DFT results

SbBO₃ in P2₁/c (600 K) was studied in r2SCAN+rVV10, where its κL equals 1.2 W/m·K, its isotopically pure lattice thermal conductivity equals 1.2 W/m·K, its κL at 100 nm grain size equals 1.1 W/m·K, its phonon thermal diffusivity Dph equals 0.45 mm²/s, its volumetric heat capacity at constant volume equals 2.72 MJ/(m³ K) and its anharmonic linewidth/frequency (heat-capacity-weighted, %) equals 7.9.
ScFe₄Zn₈ in I4/mmm was studied in r2SCAN, where its n(Sc 3d) per atom summed over filled states equals 2.1, its DOS-weighted average of E − EF over occupied Sc 3d states equals -1.83 eV, its n(Fe 3d) per atom summed over filled states equals 6.9, its DOS-weighted average of E − EF over occupied Fe 3d states equals -2.54 eV, its n(Zn 3d) per atom summed over filled states equals 10 and its DOS-weighted average of E − EF over occupied Zn 3d states equals -7.45 eV.